{"formula": "orthorhombic Sr5Si2P6", "sg": "Pbam", "case": "at 600 K", "xc": "r2SCAN+rVV10", "cubic forces at classical thermal displacements percent of harmonic": 27, "four phonon percent of heat carrying phonons scattering": 9, "tunnelling percent of conductivity": 13}
{"formula": "rhombohedral ordered Si2.5Ge0.5P4", "sg": "R-3m", "xc": "r²SCAN", "formation energy [eV/atom]": 0.06}